BaSrCuP₂ (Cmc2₁), +1% biaxial strain in the (001) plane by r²SCAN => distance from strontium to the furthest atom in its first coordination sphere 3.421 angstrom, out-of-plane strain ε⊥ for the (001) orientation -1.310 %